Simulation summary

At the r2SCAN level, CaNiSi (space group Pnma) shows a width of the hyperbolic range of photon energy of 0.00 eV, a chroma C* of 4, a lightness L* of 68, a redness a* of 1, a yellowness b* of -3 and a least plasma energy over polarisations of 3.37 eV. At the r2SCAN level, YScSe2 (space group R3m) shows a share of sunlight that a flat surface absorbs of 50 %, a plasmonic quality −ε1/ε2 at 633 nm of 0.72, a reflectance at 633 nm of 51 % and a share of daylight that a film 10 nm thick passes of 68 %.